r²SCAN run on Hf6Ta2Si2GeC in No. 5 finished: polycrystalline transverse sound velocity = 3.047 km s⁻¹, Debye temperature derived from elastic moduli = 389.9 K
PBEsol run on Nb3CoIr2Al6 in No. 65 finished: polycrystalline transverse sound velocity = 3.332 km s⁻¹, Debye temperature derived from elastic moduli = 452.9 K
PBEsol run on NiAgCu2 in No. 10 finished: polycrystalline transverse sound velocity = 2.368 km s⁻¹, Debye temperature derived from elastic moduli = 341.9 K
PBEsol run on Mg3ZnSe3Te in Cm finished: polycrystalline transverse sound velocity = 1.980 km s⁻¹, Debye temperature derived from elastic moduli = 221.6 K
PBEsol run on InGa2N2As in No. 44 finished: polycrystalline transverse sound velocity = 2.492 km s⁻¹, Debye temperature derived from elastic moduli = 331.6 K
MACE-MPA-0 (machine-learned potential) run on La3Li3Bi2Sb2 in I-4 finished: polycrystalline transverse sound velocity = 1.990 km s⁻¹, Debye temperature derived from elastic moduli = 220.2 K
PET-OMAD-S (machine-learned potential) run on BaSrZnCd3Al2Si2 in No. 1 finished: polycrystalline transverse sound velocity = 2.642 km s⁻¹, Debye temperature derived from elastic moduli = 309.2 K
PBEsol run on K2SiGeH6 in No. 6 finished: polycrystalline transverse sound velocity = 2.106 km s⁻¹, Debye temperature derived from elastic moduli = 277.9 K
PBEsol run on Mg2Cd2SSe2Te in No. 38 finished: polycrystalline transverse sound velocity = 1.831 km s⁻¹, Debye temperature derived from elastic moduli = 202.7 K
SevenNet-0 (machine-learned potential) run on Ga6N3P2As in Pm finished: polycrystalline transverse sound velocity = 2.298 km s⁻¹, Debye temperature derived from elastic moduli = 299.1 K
PBEsol run on InO in No. 71 finished: polycrystalline transverse sound velocity = 2.023 km s⁻¹, Debye temperature derived from elastic moduli = 258.6 K
PBEsol run on Sr5CaO6 in C2/m finished: polycrystalline transverse sound velocity = 3.549 km s⁻¹, Debye temperature derived from elastic moduli = 462.2 K